DFT results

calcium palladium antimonide CaPdSb (space group Pnma)
functional: r2SCAN meta-GGA
electric field gradient V_zz at Ca: 0.42 ×10²¹ V/m²
asymmetry parameter of the electric field gradient at Ca: 0.36
magnitude of C_Q(Ca): 0.410 MHz
highest ν_NQR(Ca): 0.087 MHz
electric field gradient V_zz at Pd: 4.17 ×10²¹ V/m²
asymmetry parameter of the electric field gradient at Pd: 0.13

samarium ruthenium germanide Sm3Ru2Ge2 (space group Pbcm)
functional: r2SCAN meta-GGA
electric field gradient V_zz at Ru: 15.8 ×10²¹ V/m²
asymmetry parameter of the electric field gradient at Ru: 0.47
magnitude of C_Q(Ru): 176 MHz
highest ν_NQR(Ru): 50.8 MHz

intermetallic Ba2SrGa2Al3 (space group P63/mmc)
functional: r2SCAN meta-GGA
electric field gradient V_zz at Ba: 0.10 ×10²¹ V/m²
asymmetry parameter of the electric field gradient at Ba: 0.00
magnitude of C_Q(Ba): 0.581 MHz
highest ν_NQR(Ba): 0.290 MHz
electric field gradient V_zz at Sr: -0.34 ×10²¹ V/m²
asymmetry parameter of the electric field gradient at Sr: 0.00

C6H14N8O10S (space group C2/c)
functional: r2SCAN+rVV10
electric field gradient V_zz at S: -1.47 ×10²¹ V/m²
asymmetry parameter of the electric field gradient at S: 0.70
magnitude of C_Q(S): 2.47 MHz
highest ν_NQR(S): 1.33 MHz

intermetallic TaCoRhPd (space group Pmmm)
functional: r2SCAN meta-GGA
electric field gradient V_zz at Ta: 2.67 ×10²¹ V/m²
asymmetry parameter of the electric field gradient at Ta: 0.44
magnitude of C_Q(Ta): 205 MHz
highest ν_NQR(Ta): 43.0 MHz
electric field gradient V_zz at Co: -1.31 ×10²¹ V/m²
asymmetry parameter of the electric field gradient at Co: 0.71

intermetallic V6CrFe5 (space group Immm)
functional: r2SCAN meta-GGA
electric field gradient V_zz at Cr: 0.39 ×10²¹ V/m²
asymmetry parameter of the electric field gradient at Cr: 0.15
magnitude of C_Q(Cr): 1.42 MHz
highest ν_NQR(Cr): 0.714 MHz

intermetallic Sc2ZrAl (space group I4/mmm)
functional: r2SCAN meta-GGA
electric field gradient V_zz at Sc: -1.76 ×10²¹ V/m²
asymmetry parameter of the electric field gradient at Sc: 0.00
magnitude of C_Q(Sc): 9.39 MHz
highest ν_NQR(Sc): 2.01 MHz
electric field gradient V_zz at Zr: -0.46 ×10²¹ V/m²
asymmetry parameter of the electric field gradient at Zr: 0.00

nickel zirconium silicide Ni2ZrSi (space group Cmcm)
functional: r2SCAN meta-GGA
electric field gradient V_zz at Ni: -1.85 ×10²¹ V/m²
asymmetry parameter of the electric field gradient at Ni: 0.40
magnitude of C_Q(Ni): 7.26 MHz
highest ν_NQR(Ni): 3.72 MHz
electric field gradient V_zz at Zr: 4.51 ×10²¹ V/m²
asymmetry parameter of the electric field gradient at Zr: 0.15

AlFe2Ir2Ti2Zn (space group P-4m2)
functional: r2SCAN meta-GGA
electric field gradient V_zz at Fe: -6.19 ×10²¹ V/m²
asymmetry parameter of the electric field gradient at Fe: 0.12
electric field gradient V_zz at Zn: 0.65 ×10²¹ V/m²
asymmetry parameter of the electric field gradient at Zn: 0.51
magnitude of C_Q(Zn): 1.93 MHz
highest ν_NQR(Zn): 0.553 MHz

Ca5FeO18Si6 (space group P-1)
functional: r2SCAN+U
electric field gradient V_zz at Fe: 16.6 ×10²¹ V/m²
asymmetry parameter of the electric field gradient at Fe: 0.58

Zr4AlGe (space group I422)
functional: r2SCAN meta-GGA
electric field gradient V_zz at Zr: 6.50 ×10²¹ V/m²
asymmetry parameter of the electric field gradient at Zr: 0.78
magnitude of C_Q(Zr): 27.6 MHz
highest ν_NQR(Zr): 7.58 MHz
electric field gradient V_zz at Al: 3.27 ×10²¹ V/m²
asymmetry parameter of the electric field gradient at Al: 0.00

cesium palladium telluride CsPdTe (space group C2/m)
functional: r2SCAN+rVV10
electric field gradient V_zz at Cs: -4.90 ×10²¹ V/m²
asymmetry parameter of the electric field gradient at Cs: 0.04
magnitude of C_Q(Cs): 0.407 MHz
highest ν_NQR(Cs): 0.087 MHz
electric field gradient V_zz at Pd: 4.60 ×10²¹ V/m²
asymmetry parameter of the electric field gradient at Pd: 0.88

intermetallic Zr2ZnIn (space group P4/mmm)
functional: r2SCAN meta-GGA
electric field gradient V_zz at Zr: 1.98 ×10²¹ V/m²
asymmetry parameter of the electric field gradient at Zr: 0.00
magnitude of C_Q(Zr): 8.42 MHz
highest ν_NQR(Zr): 2.53 MHz
electric field gradient V_zz at Zn: -4.07 ×10²¹ V/m²
asymmetry parameter of the electric field gradient at Zn: 0.00

Li6O(AsO4)Br (space group F-43m)
functional: r2SCAN meta-GGA
electric field gradient V_zz at Li: 0.29 ×10²¹ V/m²
asymmetry parameter of the electric field gradient at Li: 0.93
magnitude of C_Q(Li): 0.282 MHz
highest ν_NQR(Li): 0.160 MHz
electric field gradient V_zz at As: 0.00 ×10²¹ V/m²
electric field gradient V_zz at Br: 0.00 ×10²¹ V/m²

intermetallic SrPd3Pt2 (space group P6/mmm)
functional: r2SCAN meta-GGA
electric field gradient V_zz at Sr: 7.48 ×10²¹ V/m²
asymmetry parameter of the electric field gradient at Sr: 0.00
magnitude of C_Q(Sr): 55.2 MHz
highest ν_NQR(Sr): 9.20 MHz

C5H10BrN3O (space group P-1)
functional: r2SCAN+rVV10
electric field gradient V_zz at O: -14.6 ×10²¹ V/m²
asymmetry parameter of the electric field gradient at O: 0.80
magnitude of C_Q(O): 9.02 MHz
highest ν_NQR(O): 2.47 MHz
electric field gradient V_zz at Br: 2.80 ×10²¹ V/m²
asymmetry parameter of the electric field gradient at Br: 0.82